Calculated properties

Sr2AgN (#166)
functional: r2SCAN+rVV10
electric field gradient Vzz at N: 1.04 ×10²¹ V/m²
η of the EFG at N: 0.00
N quadrupolar coupling magnitude: 0.513 MHz
highest N NQR frequency: 0.385 MHz